We ran DFT (PBEsol) on lithium silver uranium fluoride (LiAgUF8) (space group I-4m2) (remark: doubtful: the cell and its end members may not have kept one structure) and found that its mixing energy relative to Ag2UF8 and Li2UF8 in the I4/mmm structure is 17.85 meV/atom.